Computed values

[GGA-PBEsol] TiCoSn (F4̄3m): Ti spin moment = 0.20 μ_B, Co spin moment = 0.27 μ_B
[r2SCAN meta-GGA] SrCu₄SbP₂ (P4/mmm): Vzz at the P nucleus = 3.72 ×10²¹ V/m², electric field gradient asymmetry η at the phosphorus nucleus = 0.00